Q: What does r²SCAN give for Sr$_{5}$In$_{2}$Sn (I4/mcm)?
A: The plasma frequency is 1.54 eV, the rms Fermi velocity ⟨v_F²⟩^(1/2) is 2.35 ×10⁵ m/s, the bulk resistivity × electron mean free path is 55.9 ×10⁻¹⁶ Ω m², the plasma frequency along the direction where it is lowest is 0.93 eV, the maximum plasma energy ħω_p is 1.76 eV and the electrical resistivity times electron mean free path (ρ·λ) for transport along the best axis is 44.3 ×10⁻¹⁶ Ω m².

Task: estimate the r²SCAN result for Y$_{2}$PtGeSi (C2/m).
Answer: plasma frequency 2.83 eV, rms Fermi velocity ⟨v_F²⟩^(1/2) 3.33 ×10⁵ m/s, bulk resistivity × electron mean free path 23.9 ×10⁻¹⁶ Ω m², plasma frequency along the direction where it is lowest 2.37 eV, maximum plasma energy ħω_p 3.05 eV and electrical resistivity times electron mean free path (ρ·λ) for transport along the best axis 19.5 ×10⁻¹⁶ Ω m²

Task: estimate the r²SCAN result for Ca$_{4}$Au$_{3}$Ge (Pmm2).
Answer: plasma frequency 3.54 eV, rms Fermi velocity ⟨v_F²⟩^(1/2) 5.01 ×10⁵ m/s, bulk resistivity × electron mean free path 21.4 ×10⁻¹⁶ Ω m², plasma frequency along the direction where it is lowest 2.43 eV, maximum plasma energy ħω_p 4.53 eV and electrical resistivity times electron mean free path (ρ·λ) for transport along the best axis 13.2 ×10⁻¹⁶ Ω m²

Task: estimate the r²SCAN result for CuFeCrS$_{4}$ (P4$_{1}$22).
Answer: plasma frequency 0.33 eV, rms Fermi velocity ⟨v_F²⟩^(1/2) 1.00 ×10⁵ m/s, bulk resistivity × electron mean free path 505 ×10⁻¹⁶ Ω m², plasma frequency along the direction where it is lowest 0.33 eV, maximum plasma energy ħω_p 0.34 eV and electrical resistivity times electron mean free path (ρ·λ) for transport along the best axis 482 ×10⁻¹⁶ Ω m²

Q: What does r²SCAN+rVV10 give for Ca$_{2}$AgSb$_{2}$ (C2/m)?
A: The plasma frequency is 1.63 eV, the rms Fermi velocity ⟨v_F²⟩^(1/2) is 5.89 ×10⁵ m/s, the bulk resistivity × electron mean free path is 122 ×10⁻¹⁶ Ω m², the plasma frequency along the direction where it is lowest is 0.82 eV, the maximum plasma energy ħω_p is 2.46 eV and the electrical resistivity times electron mean free path (ρ·λ) for transport along the best axis is 58.1 ×10⁻¹⁶ Ω m².

Task: estimate the r²SCAN result for ZrTi3C2Sb2 (P3m1).
Answer: plasma frequency 4.67 eV, rms Fermi velocity ⟨v_F²⟩^(1/2) 4.57 ×10⁵ m/s, bulk resistivity × electron mean free path 10.8 ×10⁻¹⁶ Ω m², plasma frequency along the direction where it is lowest 3.44 eV, maximum plasma energy ħω_p 5.18 eV and electrical resistivity times electron mean free path (ρ·λ) for transport along the best axis 8.71 ×10⁻¹⁶ Ω m²

Q: What does r²SCAN give for Sc$_{2}$CoZnC (P4/mmm)?
A: The plasma frequency is 3.24 eV, the rms Fermi velocity ⟨v_F²⟩^(1/2) is 3.61 ×10⁵ m/s, the bulk resistivity × electron mean free path is 17.7 ×10⁻¹⁶ Ω m², the plasma frequency along the direction where it is lowest is 3.01 eV, the maximum plasma energy ħω_p is 3.35 eV and the electrical resistivity times electron mean free path (ρ·λ) for transport along the best axis is 16.7 ×10⁻¹⁶ Ω m².

Q: What does r²SCAN give for ScCu$_{4}$ (I4/m)?
A: The plasma frequency is 4.68 eV, the rms Fermi velocity ⟨v_F²⟩^(1/2) is 6.02 ×10⁵ m/s, the bulk resistivity × electron mean free path is 14.3 ×10⁻¹⁶ Ω m², the plasma frequency along the direction where it is lowest is 4.51 eV, the maximum plasma energy ħω_p is 5.01 eV and the electrical resistivity times electron mean free path (ρ·λ) for transport along the best axis is 12.5 ×10⁻¹⁶ Ω m².

Q: What does r²SCAN give for NbAu$_{2}$Zn (P4/mmm)?
A: The plasma frequency is 7.09 eV, the rms Fermi velocity ⟨v_F²⟩^(1/2) is 7.02 ×10⁵ m/s, the bulk resistivity × electron mean free path is 7.54 ×10⁻¹⁶ Ω m², the plasma frequency along the direction where it is lowest is 5.55 eV, the maximum plasma energy ħω_p is 7.75 eV and the electrical resistivity times electron mean free path (ρ·λ) for transport along the best axis is 6.35 ×10⁻¹⁶ Ω m².

Task: estimate the r²SCAN result for MgZrP$_{2}$ (R$\bar{3}$m).
Answer: plasma frequency 2.47 eV, rms Fermi velocity ⟨v_F²⟩^(1/2) 5.48 ×10⁵ m/s, bulk resistivity × electron mean free path 45.2 ×10⁻¹⁶ Ω m², plasma frequency along the direction where it is lowest 2.29 eV, maximum plasma energy ħω_p 2.55 eV and electrical resistivity times electron mean free path (ρ·λ) for transport along the best axis 42.7 ×10⁻¹⁶ Ω m²

Q: What does r²SCAN+U give for CaCuMg$_{6}$O$_{8}$ (P4/mmm)?
A: The plasma frequency is 1.29 eV, the rms Fermi velocity ⟨v_F²⟩^(1/2) is 4.00 ×10⁵ m/s, the bulk resistivity × electron mean free path is 121 ×10⁻¹⁶ Ω m², the plasma frequency along the direction where it is lowest is 0.17 eV, the maximum plasma energy ħω_p is 1.58 eV and the electrical resistivity times electron mean free path (ρ·λ) for transport along the best axis is 81.3 ×10⁻¹⁶ Ω m².

Task: estimate the r²SCAN+rVV10 result for RhAuBi3 (P21/c).
Answer: plasma frequency 3.22 eV, rms Fermi velocity ⟨v_F²⟩^(1/2) 4.48 ×10⁵ m/s, bulk resistivity × electron mean free path 23.1 ×10⁻¹⁶ Ω m², plasma frequency along the direction where it is lowest 2.67 eV, maximum plasma energy ħω_p 3.56 eV and electrical resistivity times electron mean free path (ρ·λ) for transport along the best axis 19.3 ×10⁻¹⁶ Ω m²

Task: estimate the r²SCAN result for Ti$_{5}$Mn$_{4}$Ag (P4/mmm).
Answer: plasma frequency 3.58 eV, rms Fermi velocity ⟨v_F²⟩^(1/2) 3.06 ×10⁵ m/s, bulk resistivity × electron mean free path 13.4 ×10⁻¹⁶ Ω m², plasma frequency along the direction where it is lowest 3.25 eV, maximum plasma energy ħω_p 3.73 eV and electrical resistivity times electron mean free path (ρ·λ) for transport along the best axis 11.7 ×10⁻¹⁶ Ω m²

Task: estimate the r²SCAN result for MgPdGa$_{6}$ (C2/m).
Answer: plasma frequency 6.77 eV, rms Fermi velocity ⟨v_F²⟩^(1/2) 10.2 ×10⁵ m/s, bulk resistivity × electron mean free path 11.4 ×10⁻¹⁶ Ω m², plasma frequency along the direction where it is lowest 6.21 eV, maximum plasma energy ħω_p 7.65 eV and electrical resistivity times electron mean free path (ρ·λ) for transport along the best axis 9.36 ×10⁻¹⁶ Ω m²

Task: estimate the r²SCAN result for Mo$_{2}$GaB (P6$_{3}$/mmc).
Answer: plasma frequency 4.13 eV, rms Fermi velocity ⟨v_F²⟩^(1/2) 4.23 ×10⁵ m/s, bulk resistivity × electron mean free path 13.5 ×10⁻¹⁶ Ω m², plasma frequency along the direction where it is lowest 3.52 eV, maximum plasma energy ħω_p 4.40 eV and electrical resistivity times electron mean free path (ρ·λ) for transport along the best axis 11.7 ×10⁻¹⁶ Ω m²

Task: estimate the r²SCAN result for Ti$_{6}$SnSb (Pm$\bar{3}$).
Answer: plasma frequency 2.74 eV, rms Fermi velocity ⟨v_F²⟩^(1/2) 2.17 ×10⁵ m/s, bulk resistivity × electron mean free path 16.6 ×10⁻¹⁶ Ω m² and spin polarization P of the electric current 19 %

Task: estimate the r²SCAN result for Y$_{2}$Ga$_{8}$Al (P4/mmm).
Answer: plasma frequency 5.57 eV, rms Fermi velocity ⟨v_F²⟩^(1/2) 7.94 ×10⁵ m/s, bulk resistivity × electron mean free path 14.1 ×10⁻¹⁶ Ω m², plasma frequency along the direction where it is lowest 5.40 eV, maximum plasma energy ħω_p 5.89 eV and electrical resistivity times electron mean free path (ρ·λ) for transport along the best axis 13.0 ×10⁻¹⁶ Ω m²

Task: estimate the r²SCAN result for LaRe$_{2}$Si$_{2}$ (Imma).
Answer: plasma frequency 2.44 eV, rms Fermi velocity ⟨v_F²⟩^(1/2) 3.79 ×10⁵ m/s, bulk resistivity × electron mean free path 34.0 ×10⁻¹⁶ Ω m², plasma frequency along the direction where it is lowest 1.24 eV, maximum plasma energy ħω_p 2.95 eV and electrical resistivity times electron mean free path (ρ·λ) for transport along the best axis 23.8 ×10⁻¹⁶ Ω m²

Q: What does r²SCAN+rVV10 give for Y8GeBi3Te4 (R-3m)?
A: The plasma frequency is 3.87 eV, the rms Fermi velocity ⟨v_F²⟩^(1/2) is 6.99 ×10⁵ m/s, the bulk resistivity × electron mean free path is 23.5 ×10⁻¹⁶ Ω m², the plasma frequency along the direction where it is lowest is 3.86 eV, the maximum plasma energy ħω_p is 3.88 eV and the electrical resistivity times electron mean free path (ρ·λ) for transport along the best axis is 23.5 ×10⁻¹⁶ Ω m².

Task: estimate the r²SCAN+rVV10 result for Sr2IrGa (R3m).
Answer: plasma frequency 3.36 eV, rms Fermi velocity ⟨v_F²⟩^(1/2) 4.86 ×10⁵ m/s, bulk resistivity × electron mean free path 22.3 ×10⁻¹⁶ Ω m², plasma frequency along the direction where it is lowest 2.77 eV, maximum plasma energy ħω_p 3.62 eV and electrical resistivity times electron mean free path (ρ·λ) for transport along the best axis 20.3 ×10⁻¹⁶ Ω m²

Q: What does r²SCAN give for La$_{5}$Al$_{2}$Sn$_{2}$ (Cmce)?
A: The plasma frequency is 1.69 eV, the rms Fermi velocity ⟨v_F²⟩^(1/2) is 2.32 ×10⁵ m/s, the bulk resistivity × electron mean free path is 44.1 ×10⁻¹⁶ Ω m², the plasma frequency along the direction where it is lowest is 1.10 eV, the maximum plasma energy ħω_p is 1.93 eV and the electrical resistivity times electron mean free path (ρ·λ) for transport along the best axis is 34.7 ×10⁻¹⁶ Ω m².

Q: What does r²SCAN give for CaMg$_{14}$Zr (P$\bar{6}$m2)?
A: The plasma frequency is 3.41 eV, the rms Fermi velocity ⟨v_F²⟩^(1/2) is 4.45 ×10⁵ m/s, the bulk resistivity × electron mean free path is 20.8 ×10⁻¹⁶ Ω m², the plasma frequency along the direction where it is lowest is 3.06 eV, the maximum plasma energy ħω_p is 3.57 eV and the electrical resistivity times electron mean free path (ρ·λ) for transport along the best axis is 19.9 ×10⁻¹⁶ Ω m².

Task: estimate the r²SCAN result for HfZrCoIr (F$\bar{4}$3m).
Answer: plasma frequency 4.13 eV, rms Fermi velocity ⟨v_F²⟩^(1/2) 5.01 ×10⁵ m/s, bulk resistivity × electron mean free path 15.0 ×10⁻¹⁶ Ω m² and spin polarization P of the electric current 33 %

Q: What does r²SCAN+rVV10 give for La3YSb2 (Immm)?
A: The plasma frequency is 2.63 eV, the rms Fermi velocity ⟨v_F²⟩^(1/2) is 3.27 ×10⁵ m/s, the bulk resistivity × electron mean free path is 25.5 ×10⁻¹⁶ Ω m², the plasma frequency along the direction where it is lowest is 1.91 eV, the maximum plasma energy ħω_p is 3.11 eV and the electrical resistivity times electron mean free path (ρ·λ) for transport along the best axis is 18.7 ×10⁻¹⁶ Ω m².

Task: estimate the r²SCAN result for SrCuSi (P63/mmc).
Answer: plasma frequency 4.88 eV, rms Fermi velocity ⟨v_F²⟩^(1/2) 5.67 ×10⁵ m/s, bulk resistivity × electron mean free path 15.0 ×10⁻¹⁶ Ω m², plasma frequency along the direction where it is lowest 1.02 eV, maximum plasma energy ħω_p 5.93 eV and electrical resistivity times electron mean free path (ρ·λ) for transport along the best axis 10.4 ×10⁻¹⁶ Ω m²

Q: What does r²SCAN give for La6AuGa (I4/mmm)?
A: The plasma frequency is 3.06 eV, the rms Fermi velocity ⟨v_F²⟩^(1/2) is 3.36 ×10⁵ m/s, the bulk resistivity × electron mean free path is 18.8 ×10⁻¹⁶ Ω m², the plasma frequency along the direction where it is lowest is 2.75 eV, the maximum plasma energy ħω_p is 3.21 eV and the electrical resistivity times electron mean free path (ρ·λ) for transport along the best axis is 16.7 ×10⁻¹⁶ Ω m².

Q: What does r²SCAN give for V17Mn3Si12 (Amm2)?
A: The plasma frequency is 1.84 eV, the rms Fermi velocity ⟨v_F²⟩^(1/2) is 1.74 ×10⁵ m/s, the bulk resistivity × electron mean free path is 28.3 ×10⁻¹⁶ Ω m², the plasma frequency along the direction where it is lowest is 1.69 eV, the maximum plasma energy ħω_p is 2.05 eV and the electrical resistivity times electron mean free path (ρ·λ) for transport along the best axis is 24.4 ×10⁻¹⁶ Ω m².

Task: estimate the r²SCAN result for Ta$_{2}$CuGa$_{3}$ (P6$_{3}$/mmc).
Answer: plasma frequency 2.62 eV, rms Fermi velocity ⟨v_F²⟩^(1/2) 4.63 ×10⁵ m/s, bulk resistivity × electron mean free path 35.1 ×10⁻¹⁶ Ω m², plasma frequency along the direction where it is lowest 2.28 eV, maximum plasma energy ħω_p 3.19 eV and electrical resistivity times electron mean free path (ρ·λ) for transport along the best axis 25.0 ×10⁻¹⁶ Ω m²

Q: What does r²SCAN give for Hf$_{2}$MnIr (P4/mmm)?
A: The plasma frequency is 4.45 eV, the rms Fermi velocity ⟨v_F²⟩^(1/2) is 6.73 ×10⁵ m/s, the bulk resistivity × electron mean free path is 17.3 ×10⁻¹⁶ Ω m², the plasma frequency along the direction where it is lowest is 3.71 eV, the maximum plasma energy ħω_p is 5.64 eV and the electrical resistivity times electron mean free path (ρ·λ) for transport along the best axis is 11.1 ×10⁻¹⁶ Ω m².

Q: What does r²SCAN give for Sr2Pd3Sn2 (C2/m)?
A: The plasma frequency is 3.14 eV, the rms Fermi velocity ⟨v_F²⟩^(1/2) is 5.61 ×10⁵ m/s, the bulk resistivity × electron mean free path is 31.3 ×10⁻¹⁶ Ω m², the plasma frequency along the direction where it is lowest is 0.97 eV, the maximum plasma energy ħω_p is 4.75 eV and the electrical resistivity times electron mean free path (ρ·λ) for transport along the best axis is 14.3 ×10⁻¹⁶ Ω m².

Q: What does r²SCAN give for NiAuZn$_{2}$ (I4/mmm)?
A: The plasma frequency is 7.28 eV, the rms Fermi velocity ⟨v_F²⟩^(1/2) is 9.42 ×10⁵ m/s, the bulk resistivity × electron mean free path is 9.64 ×10⁻¹⁶ Ω m², the plasma frequency along the direction where it is lowest is 6.28 eV, the maximum plasma energy ħω_p is 8.94 eV and the electrical resistivity times electron mean free path (ρ·λ) for transport along the best axis is 6.60 ×10⁻¹⁶ Ω m².

Q: What does r²SCAN+rVV10 give for Sr$_{2}$IrSi (R3m)?
A: The plasma frequency is 4.30 eV, the rms Fermi velocity ⟨v_F²⟩^(1/2) is 5.54 ×10⁵ m/s, the bulk resistivity × electron mean free path is 15.7 ×10⁻¹⁶ Ω m², the plasma frequency along the direction where it is lowest is 2.10 eV, the maximum plasma energy ħω_p is 5.05 eV and the electrical resistivity times electron mean free path (ρ·λ) for transport along the best axis is 11.7 ×10⁻¹⁶ Ω m².